r²SCAN run on Zn₂HfO₄ (zinc hafnium oxide) (C2/m, #12), T = 600 K finished: 50% quantile of the κ_L-weighted phonon frequency distribution = 55 cm^-1, 90% quantile of the κ_L-weighted phonon frequency distribution = 192 cm^-1
r²SCAN run on La₆NiGe₂S₁₄ (P3, #143), T = 300 K finished: 50% quantile of the κ_L-weighted phonon frequency distribution = 35 cm^-1, 90% quantile of the κ_L-weighted phonon frequency distribution = 66 cm^-1
r²SCAN run on Ge3N4 (P31c), at 600 K finished: 50% quantile of the κ_L-weighted phonon frequency distribution = 76 cm^-1, 90% quantile of the κ_L-weighted phonon frequency distribution = 209 cm^-1
r2SCAN+rVV10 run on CuGaGeTe₄ (I4̄, #82), T = 600 K finished: 50% quantile of the κ_L-weighted phonon frequency distribution = 34 cm^-1, 90% quantile of the κ_L-weighted phonon frequency distribution = 68 cm^-1